La2SbF2Cl [P4mm, #99] / PET-MAD-S 1.6 (machine-learned potential) / cell volume V (Z = 1) 133.4 Å³
ZrNi5Al2 [I4/mmm, #139] / r2SCAN / cell volume V (Z = 2) 197.3 Å³
K2NiPbO4 [P2/m, #10] / r2SCAN / cell volume V 111.6 Å³ / number of formula units Z 1
HfNi4As4 [Pm, #6] / r2SCAN+rVV10 / cell volume V 263.5 Å³ / number of formula units Z 2
LiAgCl2 [P4/mmm, #123] / r2SCAN+D3(BJ) / cell volume V 77.69 Å³ / number of atoms in the cell 4
BaPb2Nb2O8 [R3m] / OFR2 / cell volume V (hexagonal axes) 647.9 Å³ / number of formula units Z 3
chalcopyrite CuInSe2 / WC / cell volume V (Z = 4) 398.4 Å³
(NO2)H4F5 [C2] / optB86b-vdW / cell volume V (Z = 2) 264.2 Å³ / volume per atom 11.01 Å³